r²SCAN+rVV10 gives glassy Ge43As9Te25Se23 (at.%) (remark: a learned potential made the glass; its conductivities tend to be high) a k_min(300 K) in the Cahill-Pohl model of 0.33 W m-1 K-1, a κ_min (Cahill-Pohl, high-T limit) of 0.33 W m-1 K-1, a longitudinal speed of sound of 2.65 km s⁻¹ and a transverse sound speed c_T of 1.47 km s⁻¹.
r²SCAN+rVV10 predicts that amorphous Si62Al38 oxynitride with 10% N (remark: a learned potential made the glass) has a k_min(300 K) in the Cahill-Pohl model of 1.3 W m-1 K-1, a κ_min (Cahill-Pohl, high-T limit) of 1.6 W m-1 K-1, a longitudinal speed of sound of 7.02 km s⁻¹ and a transverse sound speed c_T of 4.06 km s⁻¹.
r²SCAN+rVV10 predicts that amorphous As31Te69 (remark: a learned potential made the glass; its conductivities tend to be high) has a k_min(300 K) in the Cahill-Pohl model of 0.25 W m-1 K-1, a κ_min (Cahill-Pohl, high-T limit) of 0.25 W m-1 K-1, a longitudinal speed of sound of 2.21 km s⁻¹ and a transverse sound speed c_T of 1.21 km s⁻¹.
r²SCAN+rVV10 gives amorphous Ti54Nb40Hf6 oxide (remark: a learned potential made the glass) a k_min(300 K) in the Cahill-Pohl model of 1.0 W m-1 K-1, a κ_min (Cahill-Pohl, high-T limit) of 1.2 W m-1 K-1, a longitudinal speed of sound of 5.53 km s⁻¹ and a transverse sound speed c_T of 2.99 km s⁻¹.
r²SCAN+rVV10 predicts that amorphous Hf42Al22La19Zr17 oxide (remark: a learned potential made the glass) has a k_min(300 K) in the Cahill-Pohl model of 0.96 W m-1 K-1, a κ_min (Cahill-Pohl, high-T limit) of 1.1 W m-1 K-1, a longitudinal speed of sound of 5.20 km s⁻¹ and a transverse sound speed c_T of 2.70 km s⁻¹.
r²SCAN+rVV10 gives amorphous Si50Al36Ti14 oxide (remark: a learned potential made the glass) a k_min(300 K) in the Cahill-Pohl model of 1.2 W m-1 K-1, a κ_min (Cahill-Pohl, high-T limit) of 1.4 W m-1 K-1, a longitudinal speed of sound of 6.32 km s⁻¹ and a transverse sound speed c_T of 3.64 km s⁻¹.
r²SCAN+rVV10 predicts that amorphous Sb38Ge23S39 (remark: a learned potential made the glass; its conductivities tend to be high) has a k_min(300 K) in the Cahill-Pohl model of 0.37 W m-1 K-1, a κ_min (Cahill-Pohl, high-T limit) of 0.37 W m-1 K-1, a longitudinal speed of sound of 2.88 km s⁻¹ and a transverse sound speed c_T of 1.61 km s⁻¹.
r²SCAN+rVV10 gives glassy Ge45As17Se38 (at.%) (remark: a learned potential made the glass; its conductivities tend to be high) a k_min(300 K) in the Cahill-Pohl model of 0.40 W m-1 K-1, a κ_min (Cahill-Pohl, high-T limit) of 0.41 W m-1 K-1, a longitudinal speed of sound of 3.07 km s⁻¹ and a transverse sound speed c_T of 1.72 km s⁻¹.
r²SCAN+rVV10 predicts that glassy ZrO2-HfO2 (molar ratio 93:7) (remark: a learned potential made the glass) has a k_min(300 K) in the Cahill-Pohl model of 1.1 W m-1 K-1, a κ_min (Cahill-Pohl, high-T limit) of 1.2 W m-1 K-1, a longitudinal speed of sound of 5.87 km s⁻¹ and a transverse sound speed c_T of 2.98 km s⁻¹.
r²SCAN+rVV10 gives glassy (Al2O3)0.367(SiO2)0.561(K2O)0.072 (remark: a learned potential made the glass) a k_min(300 K) in the Cahill-Pohl model of 1.1 W m-1 K-1, a κ_min (Cahill-Pohl, high-T limit) of 1.3 W m-1 K-1, a longitudinal speed of sound of 6.25 km s⁻¹ and a transverse sound speed c_T of 3.55 km s⁻¹.
r²SCAN+rVV10 gives glassy C40Si38N22 (mass density 2.234 g cm⁻³) (remark: a learned potential made the glass) a k_min(300 K) in the Cahill-Pohl model of 1.4 W m-1 K-1, a κ_min (Cahill-Pohl, high-T limit) of 1.9 W m-1 K-1, a longitudinal speed of sound of 9.12 km s⁻¹ and a transverse sound speed c_T of 5.33 km s⁻¹.
r²SCAN+rVV10 gives glassy (Al2O3)0.639(HfO2)0.361 (remark: a learned potential made the glass) a k_min(300 K) in the Cahill-Pohl model of 1.2 W m-1 K-1, a κ_min (Cahill-Pohl, high-T limit) of 1.5 W m-1 K-1, a longitudinal speed of sound of 6.44 km s⁻¹ and a transverse sound speed c_T of 3.45 km s⁻¹.
r²SCAN+rVV10 predicts that glassy In2O3–SnO2 (60 mol% In2O3, 40 mol% SnO2) (remark: a learned potential made the glass) has a k_min(300 K) in the Cahill-Pohl model of 0.88 W m-1 K-1, a κ_min (Cahill-Pohl, high-T limit) of 0.97 W m-1 K-1, a longitudinal speed of sound of 4.84 km s⁻¹ and a transverse sound speed c_T of 2.45 km s⁻¹.
r²SCAN+rVV10 predicts that glassy (Bi2O3)0.5(La2O3)0.5 (remark: a learned potential made the glass) has a k_min(300 K) in the Cahill-Pohl model of 0.49 W m-1 K-1, a κ_min (Cahill-Pohl, high-T limit) of 0.51 W m-1 K-1, a longitudinal speed of sound of 3.13 km s⁻¹ and a transverse sound speed c_T of 1.63 km s⁻¹.
r²SCAN+rVV10 predicts that amorphous Sn7Te62S31 (remark: a learned potential made the glass; its conductivities tend to be high) has a k_min(300 K) in the Cahill-Pohl model of 0.25 W m-1 K-1, a κ_min (Cahill-Pohl, high-T limit) of 0.25 W m-1 K-1, a longitudinal speed of sound of 2.24 km s⁻¹ and a transverse sound speed c_T of 1.22 km s⁻¹.
r²SCAN+rVV10 predicts that glassy (ZrO2)0.66(TiO2)0.082(Nb2O5)0.031(TeO2)0.227 (remark: a learned potential made the glass) has a k_min(300 K) in the Cahill-Pohl model of 0.94 W m-1 K-1, a κ_min (Cahill-Pohl, high-T limit) of 1.1 W m-1 K-1, a longitudinal speed of sound of 5.09 km s⁻¹ and a transverse sound speed c_T of 2.77 km s⁻¹.
r²SCAN+rVV10 gives glassy Ge42Te58 (at.%) (remark: a learned potential made the glass; its conductivities tend to be high) a k_min(300 K) in the Cahill-Pohl model of 0.30 W m-1 K-1, a κ_min (Cahill-Pohl, high-T limit) of 0.30 W m-1 K-1, a longitudinal speed of sound of 2.53 km s⁻¹ and a transverse sound speed c_T of 1.43 km s⁻¹.
r²SCAN+rVV10 predicts that glassy Hf0.48Y0.2Al0.17La0.15O0.7N0.7 (remark: a learned potential made the glass) has a k_min(300 K) in the Cahill-Pohl model of 0.85 W m-1 K-1, a κ_min (Cahill-Pohl, high-T limit) of 0.93 W m-1 K-1, a longitudinal speed of sound of 4.83 km s⁻¹ and a transverse sound speed c_T of 2.50 km s⁻¹.
r²SCAN+rVV10 predicts that glassy (La2O3)0.471(TiO2)0.529 (remark: a learned potential made the glass) has a k_min(300 K) in the Cahill-Pohl model of 0.83 W m-1 K-1, a κ_min (Cahill-Pohl, high-T limit) of 0.92 W m-1 K-1, a longitudinal speed of sound of 4.94 km s⁻¹ and a transverse sound speed c_T of 2.49 km s⁻¹.
r²SCAN+rVV10 predicts that glassy Si0.58Al0.33Sr0.09O0.7N0.7 (remark: a learned potential made the glass) has a k_min(300 K) in the Cahill-Pohl model of 1.3 W m-1 K-1, a κ_min (Cahill-Pohl, high-T limit) of 1.7 W m-1 K-1, a longitudinal speed of sound of 7.75 km s⁻¹ and a transverse sound speed c_T of 4.38 km s⁻¹.
r²SCAN+rVV10 gives amorphous Sn52In26Ga22 oxide (remark: a learned potential made the glass) a k_min(300 K) in the Cahill-Pohl model of 0.96 W m-1 K-1, a κ_min (Cahill-Pohl, high-T limit) of 1.1 W m-1 K-1, a longitudinal speed of sound of 5.24 km s⁻¹ and a transverse sound speed c_T of 2.70 km s⁻¹.
r²SCAN+rVV10 gives glassy (Al2O3)0.515(MgO)0.333(SiO2)0.152 (remark: a learned potential made the glass) a k_min(300 K) in the Cahill-Pohl model of 1.4 W m-1 K-1, a κ_min (Cahill-Pohl, high-T limit) of 1.8 W m-1 K-1, a longitudinal speed of sound of 7.50 km s⁻¹ and a transverse sound speed c_T of 4.20 km s⁻¹.
r²SCAN+rVV10 predicts that glassy Ga7Sb17Se76 (at.%) (remark: a learned potential made the glass; its conductivities tend to be high) has a k_min(300 K) in the Cahill-Pohl model of 0.26 W m-1 K-1, a κ_min (Cahill-Pohl, high-T limit) of 0.27 W m-1 K-1, a longitudinal speed of sound of 2.21 km s⁻¹ and a transverse sound speed c_T of 1.18 km s⁻¹.
r²SCAN+rVV10 gives glassy ZnO–In2O3 (74.2 mol% ZnO, 25.8 mol% In2O3) (remark: a learned potential made the glass) a k_min(300 K) in the Cahill-Pohl model of 0.90 W m-1 K-1, a κ_min (Cahill-Pohl, high-T limit) of 1.0 W m-1 K-1, a longitudinal speed of sound of 5.06 km s⁻¹ and a transverse sound speed c_T of 2.45 km s⁻¹.
r²SCAN+rVV10 gives glassy Si0.67Ca0.33O1.26N0.28 (remark: a learned potential made the glass) a k_min(300 K) in the Cahill-Pohl model of 1.1 W m-1 K-1, a κ_min (Cahill-Pohl, high-T limit) of 1.3 W m-1 K-1, a longitudinal speed of sound of 6.38 km s⁻¹ and a transverse sound speed c_T of 3.63 km s⁻¹.
r²SCAN+rVV10 gives amorphous As34S34Se32 (remark: a learned potential made the glass; its conductivities tend to be high) a k_min(300 K) in the Cahill-Pohl model of 0.28 W m-1 K-1, a κ_min (Cahill-Pohl, high-T limit) of 0.29 W m-1 K-1, a longitudinal speed of sound of 2.33 km s⁻¹ and a transverse sound speed c_T of 1.21 km s⁻¹.
r²SCAN+rVV10 gives glassy (HfO2)0.737(ZrO2)0.211(Al2O3)0.053 (remark: a learned potential made the glass) a k_min(300 K) in the Cahill-Pohl model of 0.98 W m-1 K-1, a κ_min (Cahill-Pohl, high-T limit) of 1.1 W m-1 K-1, a longitudinal speed of sound of 5.14 km s⁻¹ and a transverse sound speed c_T of 2.68 km s⁻¹.
r²SCAN+rVV10 gives amorphous Ta47Lu27Hf26 oxide (remark: a learned potential made the glass) a k_min(300 K) in the Cahill-Pohl model of 0.79 W m-1 K-1, a κ_min (Cahill-Pohl, high-T limit) of 0.85 W m-1 K-1, a longitudinal speed of sound of 4.13 km s⁻¹ and a transverse sound speed c_T of 2.23 km s⁻¹.
r²SCAN+rVV10 predicts that glassy (HfO2)0.545(ZrO2)0.408(La2O3)0.047 (remark: a learned potential made the glass) has a k_min(300 K) in the Cahill-Pohl model of 0.93 W m-1 K-1, a κ_min (Cahill-Pohl, high-T limit) of 1.0 W m-1 K-1, a longitudinal speed of sound of 4.99 km s⁻¹ and a transverse sound speed c_T of 2.60 km s⁻¹.
r²SCAN+rVV10 predicts that amorphous Al80Li20 oxide (remark: a learned potential made the glass) has a k_min(300 K) in the Cahill-Pohl model of 1.4 W m-1 K-1, a κ_min (Cahill-Pohl, high-T limit) of 1.9 W m-1 K-1, a longitudinal speed of sound of 7.86 km s⁻¹ and a transverse sound speed c_T of 4.38 km s⁻¹.
r²SCAN+rVV10 gives glassy (HfO2)0.578(TiO2)0.235(Ta2O5)0.07(ZrO2)0.118 (remark: a learned potential made the glass) a k_min(300 K) in the Cahill-Pohl model of 0.96 W m-1 K-1, a κ_min (Cahill-Pohl, high-T limit) of 1.1 W m-1 K-1, a longitudinal speed of sound of 5.03 km s⁻¹ and a transverse sound speed c_T of 2.59 km s⁻¹.
r²SCAN+rVV10 gives glassy (ZrO2)0.63(SiO2)0.23(BaO)0.14 (remark: a learned potential made the glass) a k_min(300 K) in the Cahill-Pohl model of 0.93 W m-1 K-1, a κ_min (Cahill-Pohl, high-T limit) of 1.0 W m-1 K-1, a longitudinal speed of sound of 5.23 km s⁻¹ and a transverse sound speed c_T of 2.78 km s⁻¹.